HSE06 run on chalcopyrite CuAlS2 in I-42d, +3% biaxial strain in the (110) plane finished: lowest zone-centre optic mode frequency (negative when imaginary) = 73.15 cm-1